Simulation summary

When glassy Si₀.₇₁Al₀.₂₁Mg₀.₀₈O₁.₈₁ is calculated with r2SCAN (remark: a learned potential made the glass), the formation energy is -2.935 eV/atom.
When AuMgRhY (F4̄3m) is calculated with r2SCAN, the reflectance (450 nm) is 45 %, the reflectance (550 nm) is 53 %, the reflectance (633 nm) is 59 % and the reflectance (650 nm) is 63 %.
When CoSb₂Se₄ (C2/m) is calculated with r2SCAN+rVV10, the energy above hull is 59 meV/atom, the cohesive energy is 3.31 eV/atom, the density is 5.85 g/cm³ and the formation energy with spin-orbit coupling is -0.248 eV/atom.
We ran r2SCAN+rVV10 on C₁₁H₁₁N₅O₅ (P1̄) and found that its energy above hull is 237 meV/atom, its cohesive energy is 4.97 eV/atom and its density is 1.69 g/cm³.
We ran r2SCAN+rVV10 on rhombohedral indium monoselenide and found that its compliances at 0 K (S11 + S12) is 11.8 1/TPa, its compliances at 0 K (S13) is -4.62 1/TPa and its compliances at 0 K (S33) is 35.5 1/TPa.
When Ce5Cu19P12 (P31m) is calculated with r2SCAN, the calculated band gap is 0.00 eV.
When MgAl₂O₄(110) on top of SiGe(110) is calculated with r2SCAN+rVV10, the work of separation is 1.44 J/m², the shortest distance across is 1.75 Å and the interface dipole is -1.71 eV.
When eta-Ni₃Ti (P6₃/mmc) is calculated with AM05, the formation energy is -0.51 eV per atom. In experiments on it, the formation enthalpy is -140.3 kJ/mol.
We ran HSE06 on F₈Ge₃ (P2₁/c) and found that its magnetic moment is 0.00 μB per atom.
When Ti₅Te₄(100) on top of MgTi₂O₅(001) is calculated with r2SCAN+rVV10, the shortest distance across is 1.92 Å and the interface dipole is 1.45 eV.
When Nb₃RhTe₆ (P6₃22) is calculated with r2SCAN, the electrons per atom (filled shells, Rh 4d) is 8.4, the band centre from the Fermi level (filled shells, Rh 4d) is -2.97 eV, the electrons per atom (filled shells, Nb 4d) is 4.4, the band centre from the Fermi level (filled shells, Nb 4d) is -2.55 eV, the electrons per atom (filled shells, Te 5s) is 1.7 and the band centre from the Fermi level (filled shells, Te 5s) is -11.98 eV.
We ran r2SCAN+rVV10 on glassy 31.8Al$_2$O$_3$–19.7P$_2$O$_5$–34.8SiO$_2$–13.6TiO$_2$ (mol%) (remark: a learned potential made the glass) and found that its density is 2.552 g/cm³, its Young's modulus is 77.528 GPa, its mean coordination of the cations is 4.149, its mean bond length is 1.688 Å and its formation energy is -2.922 eV/atom.